Simulation summary

## SnB<sub>2</sub>O<sub>3</sub>F<sub>2</sub> (P31m)
the Bethe-Salpeter equation (on r2SCAN's bands) results
E<sub>b</sub>^BSE (lowest singlet exciton): 0.923 eV
energy offset ΔE of the lowest optically bright exciton from the lowest singlet state: 0.000 meV
total oscillator strength of the lowest bright exciton: 9.64 per nm³
first bright exciton's oscillator strength in its most strongly absorbed polarisation: 14.5 per nm³
singlet–triplet energy gap ΔE<sub>ST</sub>: 1431.1 meV

## Sr2CdMoO6 (C2/m)
DFT (r2SCAN) results
E<sub>form</sub>: -2.50 eV/atom

## LaBiO2Te (C2/m)
hybrid DFT (HSE06) results
calculated smallest direct gap: 1.96 eV

## Rb<sub>2</sub>MnCl<sub>5</sub> (Cmc2<sub>1</sub>)
r2SCAN+U+rVV10 results
density: 2.81 g/cm3
energy relative to competing phases: 18 meV per atom

## Ca<sub>2</sub>MoO<sub>4</sub> (C2/m)
DFT (r2SCAN) results
E<sub>form</sub>: -2.72 eV/atom

## Th<sub>4</sub>NbMoC<sub>4</sub> (Cm)
DFT (r2SCAN) results
energy relative to competing phases: 78 meV per atom
density of states at the Fermi level: 0.62 per eV per atom

## TiWMoAl (F-43m)
DFT (PBE) results
lowest ω<sub>opt</sub>(Γ) (< 0 if imaginary): 129.5 cm-1

## RbMo3S3 (P63/m)
DFT (r2SCAN) results
magnetic moment: 0.00 μB/atom

## Ti3IrSi4 (Pm), neutral Si vacancy (site 2 of 4), 32-atom cell, from the pure elements
DFT (PBE) results
formation energy E<sub>f</sub>: 1.17 eV

## TaH (P6<sub>3</sub>mc), element: H
PET-OMat, harmonic (on a structure that the potential relaxed and DFT didn't) results
wavenumber of the lowest-lying q = 0 optical phonon computed with an ML potential (negative for an unstable mode): 53 cm-1
MLIP highest zone-center phonon frequency without the non-analytical correction: 1511 cm-1
MLIP-predicted frequency of the softest cell-doubling mode (negative for an unstable mode): 40 cm-1
largest imaginary phonon frequency from a machine-learning potential (given as negative, 0 if none): 0 cm-1
maximum phonon frequency (machine-learning potential): 1535 cm-1
average phonon frequency from a machine-learning interatomic potential: 748 cm-1

## Cs<sub>2</sub>SnBr<sub>6</sub> (Fm-3m)
DFT (PBE) results
density: 4.02 g/cm3
energy relative to competing phases: -78 meV per atom
cohesion energy: 2.70 eV/atom

## Mg2ZnN2 (P-3m1)
DFT (r2SCAN) results
E<sub>form</sub>: -0.41 eV/atom

## Mg<sub>3</sub>ZnCd<sub>2</sub>S<sub>3</sub>Se<sub>3</sub> (P31m)
DFT (PBEsol) results
ε(0): 8.5

## fluorite-type SrCl2 (Fm-3m), at 0.5 GPa
PET-OMAD-S (machine-learned potential) results
longitudinal sound velocity v<sub>l</sub> (polycrystalline): 4.241 km s⁻¹
isotropic aggregate V<sub>S</sub>: 2.156 km s⁻¹
elastic Debye temperature θ<sub>D</sub>: 239.5 K
expt.: SrCl2 (fluorite, Fm-3m) at ambient pressure: longitudinal speed of sound = 4.122 km/s, transverse speed of sound = 2.178 km/s (300 K, Hill average from single-crystal constants, resonance), Debye temperature = 238.4 K (300 K, from elastic constants, Hill average from single-crystal constants)

## SnBeTe<sub>2</sub> (R-3m), at 3 GPa
DFT (PBE) results
calculated E<sub>g</sub>: 0.00 eV

## CuMgF<sub>5</sub> (C2/c)
r2SCAN with independent particles and HSE06's gap, at 589 nm results
optical birefringence at λ = 589 nm (provided ħω is below the direct bandgap): 0.487
n at 589 nm (for ħω < direct E<sub>g</sub>): 1.75